{"formula": "La4NiBi2 intermetallic", "sg": "I-42d", "case": "(1 1 2) surface, spin-restricted", "xc": "PBEsol", "surface energy [J/m²]": 0.86}